Task: give the experimental result for HgS (β, F-43m, Z = 4).
Answer: volume of the conventional unit cell 200.4 Å³